Simulation summary

[DFT (r2SCAN)] BaSrYNbO6 [P-1, no. 2]: electric field gradient (EFG) Vzz at barium nuclei = 1.95 ×10²¹ V/m², EFG asymmetry parameter η at the Ba site = 0.91, magnitude of the Ba quadrupole coupling constant = 11.1 MHz, highest NQR transition frequency for Ba = 6.29 MHz, electric field gradient (EFG) Vzz at strontium nuclei = -6.83 ×10²¹ V/m², EFG asymmetry parameter η at the Sr site = 0.39